DFT results

Formula  Symmetry  experiment  Functional  Remark  Result
amorphous Zn30.4Al15.7O53.9  -  -  r2SCAN+rVV10  a learned potential made the glass  mass per unit volume 4.53 g/cm³
PbAg2S2  I41/amd  -  DFT-HSE06  -  theoretical density 6.778 g/cm³; mean nearest-neighbor separation 2.504 Å; lattice parameter a 6.096 Å; c-axis lattice parameter 12.85 Å; mean Pb-site bond distance (CN = 6) 3.032 Å
triclinic ordered CdGe0.5Si0.5AsP  P1  -  DFT-r2SCAN  -  theoretical density 4.82 g/cm³; energy relative to the most stable decomposition products 20 meV/atom; cohesive energy per atom 3.10 eV/atom
K2MoF6  P-3m1  -  r2SCAN+U  -  theoretical density 3.53 g/cm³; energy relative to the most stable decomposition products -32 meV/atom
triclinic HoCCl6  P-1  -  r2SCAN+rVV10  -  theoretical density 2.99 g/cm³; energy relative to the most stable decomposition products 17 meV/atom
CaCoSi2  Cmcm  -  DFT-r2SCAN  -  theoretical density 3.88 g/cm³; energy relative to the most stable decomposition products 68 meV/atom; cohesive energy per atom 4.51 eV/atom; DOS at the Fermi level 0.53 per eV per atom
amorphous Si22.9P8.9O68.2  -  -  r2SCAN+rVV10  a learned potential made the glass  density (d) 2.353 g/cm³; Young modulus 60.8 GPa; average cation coordination number 4.04; average nearest-neighbor bond length 1.602 Å; energy of formation from the elements -2.74 eV/atom
triclinic NbSiO4  P1  -  DFT-r2SCAN  -  theoretical density 3.81 g/cm³; energy relative to the most stable decomposition products 39 meV/atom; cohesive energy per atom 6.61 eV/atom; DOS at the Fermi level 0.07 per eV per atom
amorphous FeHfP (atomic ratio Fe:Hf:P = 73:9:18)  -  -  DFT-r2SCAN  a learned potential made the glass  density (d) 8.139 g/cm³; mean coordination number 12.175; average nearest-neighbor bond length 2.619 Å; energy of formation from the elements -0.175 eV/atom
tetragonal Sc7ThN8  P4/mmm  -  DFT-r2SCAN  -  theoretical density 5.55 g/cm³; cohesive energy per atom 6.56 eV/atom; DOS at the Fermi level 0.122 per eV per atom
tetragonal ordered Ti3In0.5Ga0.5N  P4/mmm  -  DFT-r2SCAN  -  theoretical density 5.839 g/cm³; mean nearest-neighbor separation 2.225 Å; lattice parameter a 4.179 Å; c-axis lattice parameter 8.139 Å; mean Ga-site bond distance (CN = 12) 2.858 Å
orthorhombic CuGeO3  -  density 5.1 g/cm³ (300 K)  DFT-r2SCAN  -  theoretical density 5.03 g/cm³; energy relative to the most stable decomposition products 36 meV/atom; cohesive energy per atom 4.62 eV/atom
K3InSb2  P21/c  -  r2SCAN+rVV10  -  theoretical density 3.79 g/cm³; energy relative to the most stable decomposition products -17 meV/atom; cohesive energy per atom 2.41 eV/atom
AlB2-type MnB2  -  density 5.3 g/cm³  DFT-r2SCAN  -  theoretical density 5.38 g/cm³; energy relative to the most stable decomposition products 3 meV/atom; cohesive energy per atom 5.54 eV/atom; DOS at the Fermi level 0.08 per eV per atom
amorphous GeAsSe (atomic ratio Ge:As:Se = 19:11:70)  -  -  a learned potential  -  mass per unit volume 3.981 g/cm³; number of atoms per unit volume 31.006 atoms/nm³; mean coordination number 2.494
monoclinic ZrNbO4F  Cc  -  DFT-r2SCAN  -  theoretical density 4.95 g/cm³; energy relative to the most stable decomposition products 31 meV/atom; cohesive energy per atom 6.82 eV/atom